Simulation summary

Hf4Zn2Al5 (space group P2/m, No. 10) by r2SCAN => density of states at the Fermi level 0.41 per eV per atom
trirutile Ta2VO6 by r²SCAN+U => site magnetic moment (max.) 2.15 Bohr magnetons, μ_0M_s 0.00 T, ferromagnetic stabilization energy relative to the lowest competing magnetic order -10 meV per magnetic atom
SrCa2Ag2Al7 (space group R-3m, No. 166) by r2SCAN => V/N 20.7 Å³ per atom
Na2Si2O5 (sodium disilicate) (space group Pbcn, No. 60) by r2SCAN => Vzz(Na) -0.77 ×10²¹ V/m², sodium electric field gradient (EFG) asymmetry parameter 0.78, Na quadrupolar coupling magnitude 1.94 MHz, Na NQR frequency ν_NQR (highest line) 1.06 MHz, Vzz(Si) -3.57 ×10²¹ V/m², silicon electric field gradient (EFG) asymmetry parameter 0.25
beta-tellurium trioxide by r2SCAN => electron-phonon contribution to the band gap temperature coefficient at 300 K (fixed lattice) -0.58 meV/K, electron-phonon zero-point renormalization of the band gap (fixed lattice) -405 meV, constant-volume vibrational band-gap renormalisation at 300 K -497 meV
MnFe4Pt3 (space group Pm, No. 6), -1% biaxial strain in the (001) plane by r2SCAN => V/N 13.6 Å³ per atom
Fm-3m Co2FeAl(111) on P-3m1 La2O3(0001) by r²SCAN+rVV10 (remark: this method failed a lab check: work of separation) => work of separation 2.24 J/m^2
TiRhIrCu (space group Pmmm) by r2SCAN => elastic tensor component C44 141 GPa, elastic tensor component C55 138 GPa, elastic tensor component C66 132 GPa
BiP3O9 (bismuth metaphosphate) (space group P21/c, No. 14), holes by r²SCAN + spin-orbit coupling => maximum PF/τ at 300 K 6.2 ×10¹⁰ W/(m K² s), maximum PF/τ at 600 K 9.3 ×10¹⁰ W/(m K² s), maximum PF/τ at 900 K 9.6 ×10¹⁰ W/(m K² s)
orthorhombic barium fluoride (space group Pnma, No. 62), V_F, site 4c at 0.47 0.25 0.83 by HSE06 => (+/0) thermodynamic transition level above the valence band edge 6.86 eV, donor ionization energy (+/0) 2.25 eV, acceptor ionization energy (0/-) 8.12 eV, (0/-) thermodynamic transition level below the conduction band edge 1.00 eV
Na2Ba2UO2S4 (space group P-1, No. 2), +4.5% biaxial strain in the (001) plane, other dimensions held by HSE06 => calculated Eg (direct) 2.646 eV
Ca5PtAu4 (space group P4/mmm, No. 123) by r2SCAN => average Bader volume of Ca 13.5 Å^3, average Bader volume of Pt 31.2 Å^3, average Bader volume of Au 32.6 Å^3
SrWON2 (space group Pca21, No. 29) by r2SCAN => Vzz(Sr) -2.82 ×10²¹ V/m², strontium electric field gradient (EFG) asymmetry parameter 0.40, Sr quadrupolar coupling magnitude 20.8 MHz, Sr NQR frequency ν_NQR (highest line) 3.43 MHz, Vzz(W) 14.1 ×10²¹ V/m², tungsten electric field gradient (EFG) asymmetry parameter 0.48
Zr2FeCoIr2Al2 (space group P-4m2, No. 115), 193Ir nuclear gamma resonance (NGR) spectrum by r2SCAN => average isomer shift relative to Ir metal 0.96 mm/s
Ga2AlTe3 (space group C2/m, No. 12) by r²SCAN+rVV10 => hole effective mass mh* at 5° from [100] 0.40 m_0, hole effective mass along [010] 1.3 m_0, hole effective mass at 5° from the normal to the ab plane 4.8 m_0
Ni2CuGe4 (space group R-3m) by r2SCAN => plasma frequency 6.01 eV, rms band velocity at the Fermi level 7.59 ×10⁵ m/s, resistivity–mean free path product (ρλ) 11.1 ×10⁻¹⁶ Ω m², ħω_p,min 4.37 eV, highest plasma frequency ωp in any direction 6.69 eV, product of resistivity and electron mean free path along the most favourable axis 8.97 ×10⁻¹⁶ Ω m²
Rb2K2OBr2 (space group I4/mmm) by HSE06 => heat of formation -1.55 eV per atom
Nd2Be2SiO7 (space group P-421m, No. 113) by r2SCAN => elastic shear modulus 90.0 GPa, tensile modulus 229 GPa, negative ratio of transverse to axial strain 0.27, crystallographic density Dx 5.45 g/cm³, K 166 GPa, AU 0.03
Co2Cu4Al9 (space group P-3m1) by PBEsol => electronic density of states near the Fermi level (within about 0.4 eV) 0.242 states/eV per atom
ZrTaMoIr (space group F-43m, No. 216) by r2SCAN => elastic tensor component C11 433 GPa, elastic tensor component C12 128 GPa, elastic tensor component C44 86.6 GPa
BiSc(BO3)2 (space group R-3, No. 148), V_B by r²SCAN with HSE06 band edges (remark: further charges may be stable) => (2+/+) thermodynamic transition level above the valence band edge 0.87 eV, (2+/+) thermodynamic transition level below the conduction band edge 4.26 eV, (+/3-) thermodynamic transition level above the valence band edge 1.55 eV, (+/3-) thermodynamic transition level below the conduction band edge 3.58 eV
CuNiS4 (space group C2/c, No. 15) by r²SCAN+rVV10 => Vzz(Cu) 1.91 ×10²¹ V/m², copper electric field gradient (EFG) asymmetry parameter 0.90, Cu quadrupolar coupling magnitude 10.2 MHz, Cu NQR frequency ν_NQR (highest line) 5.73 MHz, Vzz(Ni) -12.4 ×10²¹ V/m², nickel electric field gradient (EFG) asymmetry parameter 0.19
Pnma SrZrO3(010) on C2/m Al2O3(100) by r²SCAN+rVV10 with HSE06 band edges => hole barrier from SrZrO3 into Al2O3 -0.133 eV, electron barrier from Al2O3 into SrZrO3 -1.47 eV
Na12V4O15(O2) (space group P1) by HSE06 => calculated Eg (direct) 4.76 eV
SrAu4ZnAl2 (space group R-3m, No. 166) by r2SCAN => reflectivity at 450 nm 62 %, reflectivity at 550 nm 68 %, reflectivity at 633 nm 72 %, reflectivity at 650 nm 74 %
Li2InSb (space group Fm-3m, No. 225) by r²SCAN+rVV10 => crystallographic density Dx 5.03 g/cm³, decomposition energy ΔEd (compound minus competing phases) 87 meV per atom, cohesive energy of the solid 2.60 eV per atom, N(EF) 0.02 per eV per atom
SrBi4Si3O13 (space group P63, No. 173) by r2SCAN => strongest infrared line wavenumber 921 cm⁻¹, highest infrared intensity among the vibrational modes 6191 km/mol, combined IR intensity of all vibrational modes 19820 km/mol, ωLO,max 1006 cm⁻¹
monoclinic hafnium oxide, S_O by HSE06 (remark: the host may rearrange around S_O(+6); S_O(+6) may not be converged) => (6+/4+) thermodynamic transition level above the valence band edge 1.02 eV, (6+/4+) thermodynamic transition level below the conduction band edge 4.67 eV
Hf3Zr2 (space group Cmcm, No. 63) by r2SCAN => elastic shear modulus 53.4 GPa, tensile modulus 137 GPa, negative ratio of transverse to axial strain 0.28, crystallographic density Dx 10.5 g/cm³, K 104 GPa, AU 0.03
Ti3InN(100) (Pm-3m) deposited on InGaSb2(001) (P-4m2) [zincblende (100)] by r²SCAN+rVV10 with HSE06 band edges (remark: this method failed a lab check: a barrier's change between two metals on one substrate) => barrier height ΦBn 0.14 eV, barrier height ΦBp -0.03 eV
w-aluminum nitride, C_N–Ga_Al pair by HSE06 (remark: C_N–Ga_Al(+5) may not be converged) => (5+/+) thermodynamic transition level above the valence band edge 0.40 eV, (5+/+) thermodynamic transition level below the conduction band edge 5.20 eV
Lu2O3 (lutetium oxide) (space group Cmcm, No. 63), -2% biaxial strain in the (010) plane by HSE06 => absorption edge at α = 10 μm⁻¹ 5.323 eV, reflectivity at 589 nm 11.78 %, refractive index n (λ = 589 nm) 2.045, Im(ñ) at 589 nm 0.000, refractive index n (λ = 193 nm) 2.435, Im(ñ) at 193 nm 0.264 [experimental value: unstrained Lu2O3 (Ia-3): refractive index = 1.9]